r2SCAN with spin–orbit coupling run on VCoNi6 (space group Amm2) finished: orbital magnetic moment of vanadium with spins along the b axis = -0.012 Bohr magnetons, orbital magnetic moment of cobalt with spins along the b axis = 0.059 Bohr magnetons, mL(V) with spins along the c direction = -0.007 Bohr magnetons, mL(Co) with spins along the c direction = 0.061 Bohr magnetons
r2SCAN with spin–orbit coupling run on CrF₂K₅O₄ (space group Amm2) finished: orbital magnetic moment of chromium with spins along the b axis = -0.008 Bohr magnetons, local orbital moment on Cr for spin quantisation along the a axis = -0.008 Bohr magnetons
r2SCAN with spin–orbit coupling run on Hf3VGa2N2 (space group P3m1) finished: mL(V) with spins along the c direction = -0.017 Bohr magnetons, local orbital moment on V for spin quantisation along the a axis = -0.019 Bohr magnetons
r2SCAN with spin–orbit coupling run on ScCoGa (space group P63/mmc) finished: mL(Sc) with spins along the c direction = -0.002 Bohr magnetons, mL(Co) with spins along the c direction = 0.074 Bohr magnetons, Co orbital moment for magnetization along [120] = 0.076 Bohr magnetons
r2SCAN with spin–orbit coupling run on Fe2NbSe3 (space group P21/m) finished: orbital magnetic moment of niobium with spins along the b axis = -0.018 Bohr magnetons
r2SCAN with spin–orbit coupling run on GaRuV₂ (space group F4̄3m) finished: local orbital moment on Ru for spin quantisation along the a axis = 0.007 Bohr magnetons
r2SCAN with spin–orbit coupling run on C15 ZrCo2 (space group Fd-3m) finished: local orbital moment on Zr for spin quantisation along the a axis = -0.015 Bohr magnetons, local orbital moment on Co for spin quantisation along the a axis = 0.072 Bohr magnetons
r2SCAN with spin–orbit coupling run on CoMoNb₆ (space group I4/mmm) finished: mL(Mo) with spins along the c direction = -0.002 Bohr magnetons, mL(Co) with spins along the c direction = 0.065 Bohr magnetons, local orbital moment on Mo for spin quantisation along the a axis = -0.002 Bohr magnetons, local orbital moment on Co for spin quantisation along the a axis = 0.066 Bohr magnetons
r2SCAN with spin–orbit coupling run on CoGe₂LaPd (space group I4̄m2) finished: mL(Co) with spins along the c direction = 0.075 Bohr magnetons, Co orbital moment for magnetization along [1 1̄ 0] = 0.078 Bohr magnetons
r2SCAN with spin–orbit coupling run on CaIrMnSi₂ (space group I4̄m2) finished: mL(Mn) with spins along the c direction = 0.058 Bohr magnetons, local orbital moment on Mn for spin quantisation along the a axis = 0.057 Bohr magnetons
r2SCAN with spin–orbit coupling run on Sc4Co2Ru (space group R-3m) finished: mL(Ru) with spins along the c direction = 0.003 Bohr magnetons, local orbital moment on Ru for spin quantisation along the a axis = 0.005 Bohr magnetons
r2SCAN with spin–orbit coupling run on FeGe₂La₆ (space group P6̄2m) finished: mL(Fe) with spins along the c direction = 0.046 Bohr magnetons